First-principles data

CHGNet 0.3.0 (machine-learned potential) run on trigonal PtAu2 (P-3m1) finished: cell volume V (Z = 1) = 52.08 Å³
r2SCAN run on tetragonal PbMgS2 (I4/mcm) finished: cell volume V = 351.1 Å³, number of atoms in the cell = 16, volume per atom = 21.95 Å³
PET-OMat-S (machine-learned potential) run on tetragonal lanthanum cobalt oxyphosphide (LaCoPO) (P4/nmm) finished: cell volume V = 130.3 Å³, number of formula units Z = 2
LDA run on rhombohedral GaBAs2 (R3m) finished: cell volume V (hexagonal axes) = 211.0 Å³, number of formula units Z = 3
PET-MAD-S 1.6 (machine-learned potential) run on rhombohedral sodium indate (NaInO2) (R-3m) finished: cell volume V (hexagonal axes, Z = 3) = 181.7 Å³
r2SCAN run on orthorhombic Y2PTe (Cmcm) finished: cell volume V (16 atoms) = 415.8 Å³
rSCAN run on cubic copper(I) selenide (Cu2Se) (Pn-3m) finished: cell volume V (6 atoms) = 138.6 Å³
LDA run on TaSe2 (Pa-3) finished: cell volume V = 245.9 Å³, number of formula units Z = 4, volume per atom = 20.49 Å³
PBEsol run on orthorhombic CsRbNa2SeS (Pmm2) (remark: doubtful: it relaxed to a cell whose proportions differ from the given one's by over 8%) finished: cell volume V = 179.7 Å³, number of atoms in the cell = 6
r2SCAN run on molybdenum (Mo) finished: cell volume V (2 atoms) = 31.38 Å³
HSE03 run on cubic LiNbOsPb (F-43m) finished: cell volume V (Z = 4) = 260.8 Å³
AM05 run on NaAuP2 (Cm) finished: cell volume V = 186.1 Å³, number of atoms in the cell = 8, volume per atom = 23.27 Å³
r2SCAN run on orthorhombic ScTaNi2Pt4 (Pmm2) finished: cell volume V = 117.7 Å³, number of formula units Z = 1
r2SCAN run on tetragonal Hg4LaCd (P4/mmm) (remark: doubtful) finished: cell volume V (6 atoms) = 150.9 Å³
r2SCAN+SOC run on rhombohedral La4Zn3 (R-3) finished: cell volume V (hexagonal axes) = 1149 Å³, number of atoms in the cell = 42
vdW-DF3-opt1 run on cubic TiAuNiGa (F-43m) finished: cell volume V (Z = 4) = 231.3 Å³, volume per atom = 14.46 Å³
PBE run on hexagonal Na2Zn3As2Te (P63mc) finished: cell volume V (16 atoms) = 381.8 Å³
SOGGA run on Sr4Al5La (P4/mmm) finished: cell volume V (10 atoms) = 285.2 Å³, volume per atom = 28.52 Å³
r2SCAN run on orthorhombic Fe24AsSe3S20 (Cmm2) finished: cell volume V = 1908 Å³, number of formula units Z = 2
rev-vdW-DF2 run on hexagonal Cd3Sb2S (P-6m2) finished: cell volume V (Z = 1) = 183.4 Å³
PBEsol run on trigonal MoSi2C3 (P3m1) finished: cell volume V = 66.47 Å³, number of atoms in the cell = 6
r2SCAN+rVV10 run on rhombohedral In3Te2 (R-3m) finished: cell volume V (hexagonal axes, Z = 3) = 512.1 Å³, volume per atom = 34.14 Å³
HISS run on cubic YPt4Ag (F-43m) finished: cell volume V = 421.3 Å³, number of atoms in the cell = 24
r2SCAN+U+rVV10 run on tetragonal MnInBr2F (P4/mmm) finished: cell volume V = 119.8 Å³, number of formula units Z = 1
PET-OMAD-S (machine-learned potential) run on Os3RuSe8 (R-3) finished: cell volume V (hexagonal axes) = 625.4 Å³, number of atoms in the cell = 36
MS2 run on orthorhombic Ta3Mo5 (Pmmm) finished: cell volume V (Z = 1) = 129.8 Å³
r2SCAN run on monoclinic mercurous molybdate (Hg2MoO4) (P2/c) finished: cell volume V = 270.8 Å³, number of formula units Z = 2
r2SCAN run on Ti2Be2C3 (R-3m) finished: cell volume V (hexagonal axes) = 365.4 Å³, number of formula units Z = 6
r2SCAN run on trigonal Ni2Ga3 (P-3m1) finished: cell volume V (5 atoms) = 67.90 Å³, volume per atom = 13.58 Å³
r2SCAN run on orthorhombic Ag2Zn3O4 (Pna21) finished: cell volume V = 931.7 Å³, number of atoms in the cell = 72
PET-OMAD-S (machine-learned potential) run on cubic Ga4BiSb3 (P-43m) finished: cell volume V (Z = 1) = 234.0 Å³
PBE+U run on NaMnHg2F7 (Imma) finished: cell volume V (44 atoms) = 672.3 Å³